DFT results

formula; symmetry; method; B_0 [GPa]
Mn3Cr(PO4)6; R3; r²SCAN+U; 75
V2W3Al; C2/m; r2SCAN; 233